| Compound | Space group | System | Theory | Remark | Result |
|---|---|---|---|---|---|
| In7Sn2 | P-31m | +1.6% biaxial strain in the (11-20) plane | PET-OMat-S (machine-learned potential) | - | volume 27.9 Å^3/atom |
| Rb₃Na₂UF₉ | #164 | - | r²SCAN+U shifted to the HSE06 gap | - | refractive index perpendicular to the c axis at 589 nm 1.45; refractive index along the c axis at 589 nm 1.47 |
| BiInTe<sub>2</sub> | R3m | - | r²SCAN+rVV10 | - | Bi phonon band center 64 cm^-1; In phonon band center 56 cm^-1; Te phonon band center 82 cm^-1 |
| K<sub>2</sub>HgTe<sub>2</sub> | Ibam | Se substituting for Te (Se<sub>Te</sub>), 1-in-12 replacement | hybrid DFT (HSE06) | - | substitution energy E<sub>sub</sub> -0.13 eV |
| Rb3Tb2DyO6 | C2/m | - | r²SCAN shifted to the HSE06 gap | - | refractive index extrapolated to infinite wavelength 1.83; electronic dielectric constant 3.36; 589 nm refractive index 1.86; birefringence in the long-wavelength limit 0.065; Δn at 589 nm 0.070; Abbe coefficient 41 |
| LaFe<sub>5</sub>Al<sub>7</sub> | Imm2 | - | DFT (r2SCAN) | - | magnetic moment on the lanthanum atom -0.09 μB |
| InSiTe<sub>3</sub> | - | 2D sheet, biaxially strained in plane by +1.5% | DFT (PBEsol) | - | m<sub>e</sub>* 0.31 m_0 |
| AgPb<sub>2</sub>IrO<sub>6</sub> | R3 | - | hybrid DFT (HSE06) | - | calculated minimum direct band gap 0.47 eV |
| GeNTe | C2/m | - | r²SCAN+rVV10 | - | E above hull 170 meV per atom; cohesive energy 3.76 eV per atom; ρ<sub>calc</sub> 4.38 g cm⁻³; ΔE<sub>f</sub> with SOC 0.032 eV per atom |
| Ba<sub>3</sub>CaNb<sub>2</sub>O<sub>9</sub> | P-3m1 | - | DFT (r2SCAN) | - | band gap E<sub>g</sub> neglecting spin-orbit coupling (r2SCAN) 3.32 eV |
| ZrTe<sub>2</sub> | P6<sub>3</sub>mc | - | r²SCAN+rVV10 | - | calculated energy band gap 0.00 eV |
| SrCaCr<sub>2</sub>O<sub>8</sub> | I-4m2 | absolute temperature 300 K | DFT (r2SCAN) | - | volumetric specific heat at constant volume 2.10 MJ/(m³ K) |
| Fe(110) deposited on Nb<sub>2</sub>O<sub>5</sub>(110) | - | - | r²SCAN+rVV10 with HSE06 band edges | - | φ<sub>Bn</sub> 0.49 eV |
| Si<sub>0.51</sub>La<sub>0.36</sub>Al<sub>0.13</sub>O<sub>1.755</sub> glass | - | - | r²SCAN+rVV10 | a learned potential made the glass | clamped-ion relative permittivity 3.00; static dielectric constant (electronic + ionic) 11.6 |
| TlInCl<sub>2</sub> | Amm2 | - | hybrid DFT (HSE06) | - | calculated minimum direct band gap 2.17 eV; calculated band gap including spin-orbit coupling 1.78 eV; calculated spin-orbit-corrected direct band-gap energy 1.93 eV |
| (001) Sn<sub>3</sub>GeO<sub>8</sub> surface | P2/m | - | DFT (r2SCAN) | - | surface formation energy 1.44 J/m² |
| Cs2NaDyCl6 | Fm-3m | - | r²SCAN+rVV10 shifted to the HSE06 gap | 4f levels left out | refractive index extrapolated to infinite wavelength 1.68; electronic dielectric constant 2.81; 589 nm refractive index 1.70; Abbe coefficient 46; optical absorption edge at 1 μm⁻¹ (direct transitions only) 6.77 eV; calculated E<sub>onset</sub> − E<sub>g</sub> 0.17 eV |
| Sn<sub>6</sub>Si<sub>3</sub>Ge | R3m | at 6 GPa | GFN1-xTB (tight binding) | - | lowest optical phonon frequency at Γ (imaginary shown as negative) -35.43 cm^-1 |
| ZrTiS<sub>4</sub> | P2/m | - | r²SCAN+rVV10 | - | Zr RMS displacement per axis at 298 K 0.104 Å; Ti RMS displacement per axis at 298 K 0.124 Å; S RMS displacement per axis at 298 K 0.089 Å |
| Fe<sub>2</sub>Si | P-3m1 | - | DFT (r2SCAN) | - | calculated energy band gap 0.00 eV |
| CaAcBiTe | R3m | - | r²SCAN + spin-orbit coupling | - | split-off energy Δ<sub>so</sub> 1.60 eV; spin splitting of the valence band 0.00 meV; spin splitting Δ<sub>CB</sub> 22 meV; conduction band spin splitting parameter α<sub>c</sub> 0.63 eV Å |
| CaBiO(CO3)F | Pcca | F vacancy | hybrid DFT (HSE06) | The perfect crystal gains by a distortion that a defect or a carrier set off in another calculation, so it is probably unstable at 0 K, and these numbers are for the undistorted form | transition level ε(0/+1) measured from the VBM 4.04 eV; donor ionization energy (0/+1) 0.00 eV |
| monoclinic CaFeO<sub>3</sub> | - | - | r²SCAN+U | - | calculated energy band gap 0.00 eV |
| CuCdAlS<sub>3</sub> | Cm | Na substituting for Al (Na<sub>Al</sub>) | r²SCAN, against HSE06's band edges | - | defect-related photoluminescence (PL) peak energy 0.99 eV; classical capture barrier 2.38 eV |